DFT results

r²SCAN+D3(BJ) gives CuAsSeTe in R-3m a unit cell volume (hexagonal axes) of 542.5 Å³ and a number of atoms in the cell of 24.
r²SCAN+D3(BJ) gives ZrSe₂I₂ in C2/m a cell volume V (Z = 4) of 654.7 Å³ and a volume per atom of 32.73 Å³.
r²SCAN+rVV10 gives SrLa₂Se₄ in Pnma a unit-cell volume of 831.0 Å³, a number of atoms in the cell of 28 and a volume per atom of 29.68 Å³.
WC gives Ag₂LiSbSe₄ in I4̄2m a conventional cell volume of 428.1 Å³ and a number of formula units Z of 2.
PET-OMat-S (machine-learned potential) gives MgCoTi₂O₆ in R3 a unit cell volume (hexagonal axes, 30 atoms) of 316.8 Å³.
r2SCAN meta-GGA predicts that low-pressure Mg₃BN₃ has a conventional cell volume of 174.7 Å³ and a number of atoms in the cell of 14.
r²SCANh predicts that BaYb₂CuO₅ in Pnma has a cell volume (Z = 4) of 473.8 Å³.
SevenNet-0 (machine-learned potential) predicts that gamma-MoNi₃ has a unit cell volume of 95.19 Å³ and a number of formula units Z of 2.
DFT (PBE) predicts that Ge₃B₄O₈Te₄ in I4̄ has a cell volume V (Z = 2) of 1229 Å³.
r2SCAN meta-GGA predicts that Sn₅GeSi₃C₃ in Cm has a cell volume of 493.2 Å³ and a number of atoms in the cell of 24.
r2SCAN meta-GGA predicts that NaRuAlH₆ in F4̄3m has a volume of the unit cell of 325.1 Å³ and a number of atoms in the cell of 36.
DFT (PBEsol) predicts that Cd4Mg6TeS3Se6 in Pm has a cell volume V (20 atoms) of 529.7 Å³.
DFT (PBEsol) gives RuAu₅ in Cmmm a volume of the unit cell (12 atoms) of 196.9 Å³.
PBE+D3 predicts that BaSeS in Cc has a cell volume V of 375.8 Å³ and a number of atoms in the cell of 12.
DFT (PBEsol) predicts that Au₂Al₂S₂TeSe in P1 has a unit cell volume of 185.9 Å³, a number of formula units Z of 1 and a volume per atom of 23.24 Å³.
DFT (PBEsol) gives LiCdAlTe₃ in Cm a cell volume (Z = 2) of 370.0 Å³.
HSE06 hybrid DFT predicts that CaAgSb in F4̄3m has a volume of the conventional unit cell (Z = 4) of 316.0 Å³.
revPBE gives rock salt HgO a conventional cell volume (Z = 4) of 121.7 Å³ and a volume per atom of 15.21 Å³.
DFT (PBEsol) gives MoWO₆ in P4mm a cell volume V of 111.5 Å³, a number of formula units Z of 1 and a volume per atom of 13.94 Å³.
r²SCAN+rVV10 predicts that CsTlY₂S₄ in P6̄m2 has a cell volume V (Z = 1) of 217.0 Å³.
DFT (PBEsol) gives SnPb₂SiO₈ in P2/m a volume of the conventional unit cell of 143.8 Å³, a number of formula units Z of 1 and a volume per atom of 11.99 Å³.
DFT (PBEsol) predicts that InGa₃As₂Sb₂ in Pm has a unit-cell volume of 215.3 Å³ and a number of formula units Z of 1.
rev-vdW-DF2 gives CdMoTeO6 in P-421m a volume of the unit cell (Z = 2) of 254.7 Å³.
r2SCAN meta-GGA gives TaSi₂C₃ in I4̄m2 a volume of the conventional unit cell of 139.9 Å³ and a number of atoms in the cell of 12.